Computed values

orthorhombic Sr2NiGe3 in Pnnm; PBE; unit cell volume (24 atoms) 586.3 Å³; volume per atom 24.43 Å³